{"formula": "MgGeP2 (110) (I-42d)/CdSiAs2 (110) (I-42d) interface, fit 2", "xc": "r²SCAN+rVV10", "remark": "this method missed its lab check", "valence band offset Ev(MgGeP2) − Ev(CdSiAs2) [eV]": -0.41, "conduction band offset Ec(MgGeP2) − Ec(CdSiAs2) [eV]": 0.16}
{"formula": "AlGaAs2 (100) (P-4m2) [zincblende (110)]/In6S7 (100) (P21/m) interface", "xc": "r²SCAN+rVV10 with HSE06 band edges", "valence band offset Ev(AlGaAs2) − Ev(In6S7) [eV]": -0.61, "conduction band offset Ec(AlGaAs2) − Ec(In6S7) [eV]": 0.44}